Simulation summary

| crystal | space group | system | method | result |
|---|---|---|---|---|
| SnGe2As3 | C2/m | - | r2SCAN+rVV10 | ΔH$_{f}$ 0.0 eV atom⁻¹ |
| rhombohedral TaCrW$_{2}$C$_{3}$ | R3m | at 3 GPa | MGGAC | DOS near E$_{F}$ (about ±0.2 eV) 0.515 states/eV per atom |
| orthorhombic YWB$_{4}$ | Pbam | neutral Y-site vacancy (V$_\text{Y}$), Y-rich | DFT-r2SCAN | defect formation enthalpy ΔH$_{f}$ 5.9 eV |
| alpha-strontium pyrovanadate | - | - | r2SCAN shifted to the HSE06 gap | refractive index in the long-wavelength limit 1.93; high-frequency dielectric constant ε$_{∞}$ 3.73; index of refraction at 589 nm 1.98; Δn(λ → ∞) 0.056; Δn(589 nm) 0.061; Abbe number 30 |
| monoclinic RbCdScS$_{3}$ | P2$_{1}$/m | - | r2SCAN+rVV10 | calculated E$_{g}$^dir 2.47 eV |
| tetragonal AgCuAl$_{2}$Se$_{4}$ | I$\bar{4}$2m | substitutional Si impurity at the Al site (Si$_\text{Al}$) | r2SCAN with HSE06 band edges | spectral width of the emission at T = 300 K (h⁺ capture, initial q = 0) 0.34 eV |
| orthorhombic barium zincate(130) surface | Cmcm | Zn-terminated, with Ba beneath, from the bulk band edges | DFT-r2SCAN | surface ionisation energy 3.7 eV |
| monoclinic Cs$_{2}$Al$_{2}$SeS$_{3}$ | Pm | - | vdW-DF-cx | electron band mass 0.36 m₀ |